First-principles data

With r2SCAN meta-GGA, we obtain for the (010) Ba4AsSe2 surface (Cmcm, orthorhombic) (d_slab = 15.1 Å) a ⟨d_NN⟩ of 3.183 Å, a z_max − z_min of the slab's atomic positions of 14.13 Å and a minimum atomic pair distance r_min of 3.059 Å.